{"compound": "CCl₂F₂", "space_group": "Fdd2", "system": "at p = 3 GPa", "method": "r²SCAN+D3(BJ)", "volume per atom [Å³ per atom]": 16.2}
{"compound": "WSTe", "space_group": "R3m", "system": "under biaxial strain of -1.5% in the (0001) plane", "method": "optB88-vdW", "volume per atom [Å³ per atom]": 21.5}
{"compound": "tetragonal CuAlSe₂ (101)/tetragonal InGaAs₂ (100) [zincblende (110)] interface", "method": "r²SCAN+rVV10", "ideal work of separation [J m-2]": 0.752, "minimum interfacial distance [angstrom]": 2.46, "interface dipole [eV]": 0.624}
{"compound": "DyP5", "space_group": "P21/m", "method": "DFT-r2SCAN", "remark": "4f levels left out", "calculated bandgap energy [eV]": 0.30}
{"compound": "monoclinic ZrO₂", "system": "gallium–calcium defect pair (Ga_Zr–Ca_Zr)", "method": "DFT-HSE06", "remark": "the host may rearrange around Ca_Zr–Ga_Zr(0); the host may rearrange around Ca_Zr–Ga_Zr(-1); a level of Ca_Zr–Ga_Zr may be missing", "transition level ε(1-/0) measured from the VBM [eV]": 0.73, "transition level ε(1-/0) measured down from the CBM [eV]": 4.48}
{"compound": "CoPdGe₄", "space_group": "R3̄m", "method": "DFT-r2SCAN", "L* value": 76, "a* (CIELAB colour)": 5, "b* (CIELAB color)": -1, "metric chroma C*ab": 5}
{"compound": "Cs₄GeBr₆", "space_group": "R3̄c", "method": "r²SCAN+rVV10 shifted to the HSE06 gap", "n⊥c (λ = 589 nm)": 1.88, "refractive index at 589 nm for light polarized along c": 1.89}
{"compound": "SrAgO₂", "space_group": "P4/mmm", "system": "nitrogen replacing oxygen, substitution level 1/16", "method": "DFT-HSE06", "average DOS within approximately ±0.4 eV of the Fermi level [states/eV per atom]": 0.228}
{"compound": "ordered ZnSn₀.₅Si₀.₅As₂", "space_group": "I4̄", "system": "valence-band holes", "method": "r²SCAN+SOC", "remark": "The undoped crystal's own electrons and holes change the coefficient by 10 μV/K or more up to 10¹⁸ per cm³ at 900 K, and the second set's often at heavier doping and lower temperature too. Those values hang on the gap, and on giving electrons and holes the same relaxation time. r2SCAN usually makes a gap too narrow. HSE06 gives these bands a gap of 1.31 eV", "(PF/τ)_max (300 K) [×10¹⁰ W/(m K² s)]": 10, "(PF/τ)_max (600 K) [×10¹⁰ W/(m K² s)]": 35, "(PF/τ)_max (900 K) [×10¹⁰ W/(m K² s)]": 67}
{"compound": "Sc₂Zr₃Fe₂", "space_group": "C2/m", "method": "DFT-r2SCAN", "bulk elastic modulus [GPa]": 86}
{"compound": "Cs2TiF7", "space_group": "C2/c", "method": "DFT-HSE06", "calculated bandgap energy [eV]": 2.01}
{"compound": "Ba3Au4Zn7", "space_group": "C2/m", "method": "DFT-r2SCAN", "density of states at the Fermi level [per eV per atom]": 0.44}